B2 TiPt
functional: DFT-r2SCAN
Re(ε) at 633 nm: -2.9
imaginary dielectric function ε2(633 nm): 5.1

Cu6Sn5 (C2/c)
functional: DFT-r2SCAN
Re(ε) at 633 nm: -26
imaginary dielectric function ε2(633 nm): 26

BaIr2Ge2 (Fddd)
functional: DFT-r2SCAN
Re(ε) at 633 nm: 6.6
imaginary dielectric function ε2(633 nm): 10

Ti2CrIr2PdAl2 (P-4m2)
functional: DFT-r2SCAN
Re(ε) at 633 nm: 10
imaginary dielectric function ε2(633 nm): 21

Ti3Nb2Rh (Cmmm)
functional: DFT-r2SCAN
Re(ε) at 633 nm: -4.2
imaginary dielectric function ε2(633 nm): 28

Ti2PdIn (P4/mmm)
functional: DFT-r2SCAN
Re(ε) at 633 nm: -0.32
imaginary dielectric function ε2(633 nm): 16

Y5SbTe5 (C2/m)
functional: r2SCAN+rVV10
Re(ε) at 633 nm: 6.8
imaginary dielectric function ε2(633 nm): 2.8

Rh3SbTe (Pmc21)
functional: DFT-r2SCAN
Re(ε) at 633 nm: 2.5
imaginary dielectric function ε2(633 nm): 25

YSc2Ir9 (R-3m)
functional: DFT-r2SCAN
Re(ε) at 633 nm: -5.6
imaginary dielectric function ε2(633 nm): 30

Zr4InAlN2 (P-6m2)
functional: DFT-r2SCAN
Re(ε) at 633 nm: 6.0
imaginary dielectric function ε2(633 nm): 20

Ag3PdBr6Cl2 (C2/m)
functional: r2SCAN+rVV10
Re(ε) at 633 nm: 0.64
imaginary dielectric function ε2(633 nm): 4.9

HfNb6Sn6 (P6/mmm)
functional: DFT-r2SCAN
Re(ε) at 633 nm: 1.4
imaginary dielectric function ε2(633 nm): 21